Calculated properties

rock salt SrO (Fm-3m) | r²SCAN | EST (hole): 0.36 eV | self-trapped hole level depth: 1.32 eV